With r2SCAN meta-GGA, we obtain for Au₆Y₅La (Cmmm) a reflectance (450 nm) of 44 %, a reflectance (550 nm) of 43 %, a reflectance (633 nm) of 50 % and a reflectance (650 nm) of 52 %.
Calculations on Pd₆YO₈ (Fm-3m) with r2SCAN meta-GGA yield a reflectance (450 nm) of 30 %, a reflectance (550 nm) of 31 %, a reflectance (633 nm) of 31 % and a reflectance (650 nm) of 31 %.
With r2SCAN meta-GGA, we obtain for In₇Au (Fm-3m) a reflectance (450 nm) of 89 %, a reflectance (550 nm) of 89 %, a reflectance (633 nm) of 88 % and a reflectance (650 nm) of 88 %.
Calculations on Ba2RhTiO6 (Fm-3m) with r2SCAN meta-GGA yield a reflectance (450 nm) of 28 %, a reflectance (550 nm) of 22 %, a reflectance (633 nm) of 23 % and a reflectance (650 nm) of 23 %.
Calculations on ordered Hf₀.₅Zr₀.₅PdAgIn (P-4m2) with r2SCAN meta-GGA yield a reflectance (450 nm) of 40 %, a reflectance (550 nm) of 38 %, a reflectance (633 nm) of 46 % and a reflectance (650 nm) of 48 %.
Calculations on MgRh2In (P4/mmm) with r2SCAN meta-GGA yield a reflectance (450 nm) of 53 %, a reflectance (550 nm) of 55 %, a reflectance (633 nm) of 54 % and a reflectance (650 nm) of 54 %.
With r2SCAN meta-GGA, we obtain for Ga₃Zn₄PdY₂ (P-4m2) a reflectance (450 nm) of 47 %, a reflectance (550 nm) of 50 %, a reflectance (633 nm) of 55 % and a reflectance (650 nm) of 57 %.
With r2SCAN meta-GGA, we obtain for Be₂EuP₂ (P-3m1) a reflectance (450 nm) of 31 %, a reflectance (550 nm) of 35 %, a reflectance (633 nm) of 30 % and a reflectance (650 nm) of 29 %.
Calculations on Sn₃Se₂S (Immm) with r²SCAN+rVV10 yield a reflectance (450 nm) of 67 %, a reflectance (550 nm) of 60 %, a reflectance (633 nm) of 59 % and a reflectance (650 nm) of 59 %.
With r2SCAN meta-GGA, we obtain for Ce2InGe2 (P4/mbm) a reflectance (450 nm) of 50 %, a reflectance (550 nm) of 53 %, a reflectance (633 nm) of 53 % and a reflectance (650 nm) of 53 %.
Calculations on Ir₂Rh₇ (P-31m) with r2SCAN meta-GGA yield a reflectance (450 nm) of 77 %, a reflectance (550 nm) of 82 %, a reflectance (633 nm) of 81 % and a reflectance (650 nm) of 81 %.
Calculations on In₄AgMg₅ (P4/mmm) with r2SCAN meta-GGA yield a reflectance (450 nm) of 79 %, a reflectance (550 nm) of 84 %, a reflectance (633 nm) of 85 % and a reflectance (650 nm) of 85 %.
Calculations on GaNiLa₄ (C2/c) with r2SCAN meta-GGA yield a reflectance (450 nm) of 57 %, a reflectance (550 nm) of 63 %, a reflectance (633 nm) of 63 % and a reflectance (650 nm) of 63 %.
With r2SCAN meta-GGA, we obtain for β′-RuTa a reflectance (450 nm) of 57 %, a reflectance (550 nm) of 49 %, a reflectance (633 nm) of 49 % and a reflectance (650 nm) of 49 %.
Calculations on Zn₂Sc (P-62m) with r2SCAN meta-GGA yield a reflectance (450 nm) of 50 %, a reflectance (550 nm) of 61 %, a reflectance (633 nm) of 59 % and a reflectance (650 nm) of 59 %.
With r²SCAN+rVV10, we obtain for Sr₄Sb₃ (I-43d) a reflectance (450 nm) of 39 %, a reflectance (550 nm) of 32 %, a reflectance (633 nm) of 22 % and a reflectance (650 nm) of 21 %.